- hexagonal YGaO3 [P63cm, No. 185]: r2SCAN+SOC energy separation of the spin-split valence bands 3 meV, energy separation of the spin-split conduction bands 0.00 meV